First-principles data

compound  space group  functional  remark  total spin moment per formula unit [μB]
monoclinic Cu2SeO6  #12  r2SCAN+rVV10  -  1.00
orthorhombic Li2MgGeS4  #31  r2SCAN  -  0.00
MnPdBe  P4/mmm  r2SCAN  -  0.00
Fe5Cu  Cmmm  r2SCAN  -  13.44
Ni2Te3O8  C2/c  r2SCAN+U  -  0.00
monoclinic MnGeO2(BO3)  #14  r2SCAN+U  -  0.00
monoclinic KSrGd2Y3O5Cl6  #8  HSE06  -  0.00
GdO2  P42/mnm  PBEsol+U  another spin order may be lower  6.00